DFT results

formula	theory	remark	result
CdF$_2$(111) (Fm$\bar{3}$m) deposited on KHgF$_3$(100) (Pm$\bar{3}$m)	r2SCAN+rVV10	-	work of separation 0.674 J m⁻²; shortest interfacial contact distance 2.24 Å; interface dipole potential 0.614 eV
TiN(001) on SrHfO$_3$(001)	r2SCAN+rVV10	this method failed a lab check: a work of adhesion's change between two substrates	work of separation 1.08 J m⁻²; adhesion energy W$_{ad}$ (capped at twice the metal's surface energy) 1.08 J m⁻²; Young–Dupré contact angle 113 °
NdS(100) (Fm$\bar{3}$m) deposited on ScPtSb(100) (F$\bar{4}$3m)	r2SCAN+rVV10	this method failed a lab check: work of separation	work of separation 1.11 J m⁻²
Zn$_2$SnO$_4$(011) (Imma) [spinel (111)] deposited on ZnGa$_2$O$_4$(111) (Fd$\bar{3}$m), coincidence cell 2	r2SCAN+rVV10	-	work of separation 2.13 J m⁻²; shortest interfacial contact distance 1.83 Å; interface dipole potential 1.43 eV
Ti$_2$AlN(0001) (P6$_3$/mmc) deposited on GeSe(100) (Pnma)	r2SCAN+rVV10	this method failed a lab check: work of separation	work of separation 3.25 J m⁻²
Ti(0001) (P6$_3$/mmc) deposited on SrO(100) (Fm$\bar{3}$m)	r2SCAN+rVV10	this method failed a lab check: work of separation	work of separation 1.43 J m⁻²
Pt(110) (Fm$\bar{3}$m) deposited on CuBr(110) (F$\bar{4}$3m)	r2SCAN+rVV10	this method failed a lab check: work of separation	work of separation 1.53 J m⁻²
Zr(0001) (P6$_3$/mmc) deposited on FeCo(110) (Pm$\bar{3}$m)	r2SCAN+rVV10	-	work of separation 4.34 J m⁻²; shortest interfacial contact distance 2.49 Å; Φ(Zr) − Φ(FeCo) -0.63 eV